First-principles data

## hcp Zn (space group P63/mmc)
PW91 results
ρ0 × λ (∥ c): 7.588 10⁻¹⁶ Ω m²

## C15 HfZn2 (space group Fd-3m), +1.6% biaxial strain parallel to (001), zero out-of-plane strain
DFT-PBEsol results
ρ0 × λ (∥ c): 11.07 10⁻¹⁶ Ω m²
E_strain: 7.022 meV atom⁻¹
half-trace of the in-plane stress tensor (compression negative): 4.267 GPa

## HfNbN (space group P4/nmm), on the lattice of TaNbN
DFT-PBEsol results
ρ0 × λ (∥ c): 13.94 10⁻¹⁶ Ω m²

## low-temperature LaIr2Si2
DFT-r2SCAN results
ρ0 × λ (∥ c): 11.59 10⁻¹⁶ Ω m²

## L11 PtCu (space group R-3m), +1.5% uniaxial strain along [0001]
DFT-PBEsol results
ρ0 × λ (∥ c): 13.09 10⁻¹⁶ Ω m²
E_strain: 2.630 meV atom⁻¹
uniaxial tensile stress (negative in compression): 3.977 GPa

## Be (space group P63/mmc), +2.4% axial strain in the [0001] direction
DFT-PBEsol results
ρ0 × λ (∥ c): 29.45 10⁻¹⁶ Ω m²
uniaxial tensile stress (negative in compression): 8.864 GPa

## C1 Nb1 Ta1 (space group P3m1), 1:1 superlattice
AM05 results
ρ0 × λ (∥ c): 25.20 10⁻¹⁶ Ω m²

## Na1 Sb1 Zn1 (space group P4/nmm), P = 1 GPa
DFT-PBEsol results
ρ0 × λ (∥ c): 352.4 10⁻¹⁶ Ω m²